Simulation summary

Task: estimate the DFT-r2SCAN result for trigonal Nd3ON2 (P-3m1, trigonal).
Answer: K0 99 GPa

Task: estimate the r2SCAN+SOC result for tetragonal CsLi2Br3 (cesium lithium bromide) (P-4m2, tetragonal).
Answer: formation energy from the elements -1.92 eV/atom

Task: estimate the PBEsol+DMFT result for orthorhombic PtRu5Al6 intermetallic (Cmmm, orthorhombic).
Answer: largest paramagnetic-state d-shell local moment at long times 0.114 Bohr magnetons, maximum instantaneous local moment of a d shell 1.389 Bohr magnetons and quasiparticle mass enhancement factor m*/mb 1.165

Task: estimate the r2SCAN+rVV10 result for Nb4SiC3 (P63/mmc).
Answer: ρ 7.23 g/cc, energy above the convex hull of competing phases 52 meV/atom, atomization energy per atom 7.52 eV/atom and Fermi-level density of states 0.45 per eV per atom